First-principles data

r2SCAN gives Hf3Nb2N4 (space group R-3m) a magnetic moment of 0.00 μB per formula unit. r2SCAN predicts that GeO3Pd (space group Pmma) has a magnetic moment of 0.00 μB per formula unit. r2SCAN gives V4FeOsSi2 (space group Pm) a magnetic moment of 0.00 μB per formula unit. r2SCAN predicts that MnZnB (space group Cmcm) has a magnetic moment of 0.00 μB per formula unit.